DFT results

crystal & symmetry & theory & result \\
\hline
ReCO$_{4}$N$_{3}$H$_{6}$ & P$\bar{1}$, triclinic & r2SCAN+rVV10 & field gradient Vzz (Re) -6.98 ×10²¹ V/m²; field gradient's asymmetry (Re) 0.87; quadrupole coupling size (Re) 327 MHz; highest NQR line (Re) 88.5 MHz; field gradient Vzz (C) 3.79 ×10²¹ V/m²; field gradient's asymmetry (C) 0.08 \\
Ca$_{2}$Au$_{4}$Ga$_{3}$Al intermetallic & P$\bar{4}$m2, tetragonal & r2SCAN & field gradient Vzz (Ca) 0.80 ×10²¹ V/m²; field gradient's asymmetry (Ca) 0.32; quadrupole coupling size (Ca) 0.792 MHz; highest NQR line (Ca) 0.168 MHz; field gradient Vzz (Al) -1.03 ×10²¹ V/m²; field gradient's asymmetry (Al) 0.00 \\
potassium lead molybdenum fluoride KPb$_{2}$MoF$_{8}$ & P2/m, monoclinic & r2SCAN+U & field gradient Vzz (K) -1.96 ×10²¹ V/m²; field gradient's asymmetry (K) 0.28; quadrupole coupling size (K) 2.86 MHz; highest NQR line (K) 1.45 MHz; field gradient Vzz (Pb) 17.1 ×10²¹ V/m²; field gradient's asymmetry (Pb) 0.92 \\
RbCrAs$_{2}$O$_{7}$ & P$\bar{1}$, triclinic & r2SCAN+U & field gradient Vzz (Cr) 1.34 ×10²¹ V/m²; field gradient's asymmetry (Cr) 0.24; quadrupole coupling size (Cr) 4.85 MHz; highest NQR line (Cr) 2.45 MHz \\
yttrium copper antimonide Y$_{3}$Cu$_{3}$Sb$_{4}$ & I$\bar{4}$3d, cubic & r2SCAN & field gradient Vzz (Y) 3.68 ×10²¹ V/m²; field gradient's asymmetry (Y) 0.00; field gradient Vzz (Cu) 0.39 ×10²¹ V/m²; field gradient's asymmetry (Cu) 0.00; quadrupole coupling size (Cu) 2.05 MHz; highest NQR line (Cu) 1.03 MHz \\
Na2LiTlF6 & P21/c & r2SCAN & field gradient Vzz (Na) -0.77 ×10²¹ V/m²; field gradient's asymmetry (Na) 0.93; quadrupole coupling size (Na) 1.94 MHz; highest NQR line (Na) 1.10 MHz; field gradient Vzz (Li) 0.082 ×10²¹ V/m²; field gradient's asymmetry (Li) 0.13 \\
C$_{30}$H$_{15}$IN$_{9}$ & P1, triclinic & r2SCAN+rVV10 & field gradient Vzz (I) 122 ×10²¹ V/m²; field gradient's asymmetry (I) 0.10; quadrupole coupling size (I) 2024 MHz; highest NQR line (I) 606 MHz \\
Co$_{2}$ZnGa intermetallic & I4/mmm, tetragonal & r2SCAN & field gradient Vzz (Co) 0.00 ×10²¹ V/m²; field gradient Vzz (Zn) -0.55 ×10²¹ V/m²; field gradient's asymmetry (Zn) 0.00; quadrupole coupling size (Zn) 1.63 MHz; highest NQR line (Zn) 0.489 MHz; field gradient Vzz (Ga) -0.91 ×10²¹ V/m² \\
Sr2RhPdSn4 & Amm2 & r2SCAN & field gradient Vzz (Rh) -3.58 ×10²¹ V/m²; field gradient's asymmetry (Rh) 0.03; field gradient Vzz (Pd) -2.64 ×10²¹ V/m²; field gradient's asymmetry (Pd) 0.37; quadrupole coupling size (Pd) 42.2 MHz; highest NQR line (Pd) 12.3 MHz \\
holmium tantalum oxide Ho$_{3}$TaO$_{7}$ & C222$_{1}$, orthorhombic & r2SCAN & field gradient Vzz (Ta) 30.2 ×10²¹ V/m²; field gradient's asymmetry (Ta) 0.02; quadrupole coupling size (Ta) 2316 MHz; highest NQR line (Ta) 496 MHz \\
La$_{12}$RuIr$_{6}$ intermetallic & R$\bar{3}$, rhombohedral & r2SCAN & field gradient Vzz (Ru) -5.97 ×10²¹ V/m²; field gradient's asymmetry (Ru) 0.00; quadrupole coupling size (Ru) 66.4 MHz; highest NQR line (Ru) 19.9 MHz \\
FeIr$_{5}$ intermetallic & Cmmm, orthorhombic & r2SCAN & field gradient Vzz (Fe) 0.27 ×10²¹ V/m² \\
calcium yttrium palladium phosphide CaYPd$_{5}$P$_{2}$ & P4/mmm, tetragonal & r2SCAN & field gradient Vzz (Ca) 0.59 ×10²¹ V/m²; field gradient's asymmetry (Ca) 0.00; quadrupole coupling size (Ca) 0.580 MHz; highest NQR line (Ca) 0.124 MHz; field gradient Vzz (Y) -5.68 ×10²¹ V/m²; field gradient's asymmetry (Y) 0.00 \\
francium silver chloride Fr$_{2}$AgCl$_{7}$ & I4/mmm, tetragonal & r2SCAN+rVV10 & field gradient Vzz (Fr) -0.195 ×10²¹ V/m²; field gradient Vzz (Ag) -5.79 ×10²¹ V/m²; field gradient's asymmetry (Ag) 0.00 \\
Cs$_{2}$WBrF$_{6}$ & C2/m, monoclinic & r2SCAN+U & field gradient Vzz (Br) -4.49 ×10²¹ V/m²; field gradient's asymmetry (Br) 0.36; quadrupole coupling size (Br) 33.5 MHz; highest NQR line (Br) 17.1 MHz \\
Ag$_{4}$TeSe$_{5}$ & I4/m, tetragonal & r2SCAN & field gradient Vzz (Ag) 1.35 ×10²¹ V/m²; field gradient's asymmetry (Ag) 0.94; field gradient Vzz (Te) -16.6 ×10²¹ V/m²; field gradient's asymmetry (Te) 0.00 \\